optB88-vdW gives Al3BN2P2 (space group P-4m2, No. 115) ((001) plane strained biaxially by +0.8%) a lowest optical phonon at the zone centre (negative if imaginary) of 178.7 cm⁻¹.

r2SCAN+rVV10 gives the yttrium ruthenium telluride Y4RuTe3 (space group Cmmm, No. 65) a mean Bader charge (Y) of 1.66 e, a mean Bader charge (Ru) of -2.37 e and a mean Bader charge (Te) of -1.42 e.

r2SCAN+rVV10 gives WMoTe4 (space group Cmm2) a hole mass (along c) of 0.87 m_e, a hole mass (along a) of 0.93 m_e and a hole mass (along b) of 2.2 m_e.

r2SCAN+rVV10 predicts that the calcium lead oxide CaPb2O3 (space group Pnma, No. 62) has a calculated band gap of 2.22 eV.

r2SCAN+rVV10 with HSE06 band edges predicts that a F atom occupying a S lattice site (F_S) in mercury cadmium sulfide Hg3CdS4 (space group Pmn21, No. 31) (site at 0 0.83 0.13, multiplicity 2, Wyckoff letter a) has a transition level above valence band (+1/0) of 0.89 eV and a transition level below conduction band (+1/0) of 0.00 eV.

r²SCAN gives TlTaTeO6 (space group P312, No. 149) a nearest neighbours (Te–O) of 1.94 Å, a nearest neighbours (Ta–O) of 2.00 Å and a nearest neighbours (Tl–O) of 2.88 Å.

r²SCAN gives the bismuth manganese indium sulfide BiMnIn2S6 (space group P-1, No. 2) a Curie Weiss temperature of -11 K.

HSE predicts that RbSc3Ta2W2O16 (space group C2/m, No. 12) has a net moment of 0.00 μB per atom.

SevenNet-l3i5 (machine-learned potential) gives a (010)-oriented surface of cadmium tin zinc oxide CdSnZnO3 (space group P21/m, No. 11) (4.4 Å slab) a surface energy of 0.39 J/m².

r²SCAN predicts that the Ca-Pd-Cu compound Ca2Pd2Cu (space group Fdd2, No. 43) has a resistivity times mean free path along worst axis of 29.6 ×10⁻¹⁶ Ω m².

r2SCAN+rVV10 gives P63/mcm Sc5Si3(0001) on P63/mmc La(0001) a work of separation of 2.17 J/m², a shortest distance across of 2.99 Å and a contact potential of 0.87 eV.

r2SCAN+rVV10 shifted to the HSE06 gap gives the strontium gallium telluride SrGa2Te4 (space group Cccm, No. 66) a refractive index at long wavelengths of 2.85, an electronic permittivity of 8.11, a refractive index at 589 nm of 3.33, a birefringence at long wavelengths of 0.319, a birefringence at 589 nm of 0.414 and an onset of direct absorption at 1 per μm of 2.30 eV.

r2SCAN+rVV10 predicts that the thallium erbium sulfide TlErS2 (space group R-3m, No. 166) has a field gradient Vzz (Tl) of -8.06 ×10²¹ V/m², a field gradient's asymmetry (Tl) of 0.00, a field gradient Vzz (S) of 1.15 ×10²¹ V/m², a field gradient's asymmetry (S) of 0.00, a quadrupole coupling size (S) of 1.93 MHz and a highest NQR line (S) of 0.963 MHz.

r²SCAN gives Cu12Zn3Ga (space group P4/mmm) an absorption of a small sphere in water (400 to 700 nm) of 27 μm²/μm³ and an absorption of a small sphere in water (700 to 1350 nm) of 0.74 μm²/μm³.

r²SCAN predicts that the Mg-Zr-Ag-Sn compound MgZrAgSn (space group Pmmm, No. 47) has an interband ε2 (3 eV) of 13 and an interband ε2 (5 eV) of 11.

r2SCAN shifted to the HSE06 gap gives the lanthanum magnesium hydride La2MgH8 (space group Immm, No. 71) a refractive index at 589 nm (along a) of 2.70, a refractive index at 589 nm (along b) of 2.47 and a refractive index at 589 nm (along c) of 2.52.

r²SCAN predicts that a (10-10)-oriented surface of Sc-Pd-Ga compound Sc2Pd3Ga (space group P-3m1, No. 164) has a surface energy of 1.44 J/m².

r2SCAN with HSE06 band edges gives a S-site vacancy (V_S) in cadmium beryllium sulfide CdBeS2 (space group I-42d, No. 122) a transition level above valence band (+2/0) of 1.44 eV and a transition level below conduction band (+2/0) of 2.08 eV.

r2SCAN+rVV10 gives the lanthanum ruthenium bismuth antimonide La32RuBi15Sb16 (space group Pm-3m, No. 221) a density of 7.09 g/cm³, an energy above competing phases of 32 meV/atom, a cohesive energy of 4.86 eV/atom and a states at Fermi level of 0.14 per eV per atom.

r²SCAN predicts that the V-Zn compound V3Zn (space group Pm-3n, No. 223) has a bulk modulus of 133 GPa.

r²SCAN predicts that lead nickelate (PbNiO3) (space group Pm-3m, No. 221) has a volume of 10.8 Å³ per atom.

r²SCAN gives the Mn-Co compound MnCo (space group Pm-3m, No. 221) (uniaxially strained by +4.5% along [001], zero transverse strain) a calculated band gap of 0.00 eV.

r2SCAN+rVV10 gives Li2PbSnI6 (space group R3) a volume of 36.2 Å³ per atom.

GGA-PBEsol gives the yttrium aluminum germanide Y2AlGe3 (space group Pnma, No. 62) a bulk modulus of 80 GPa.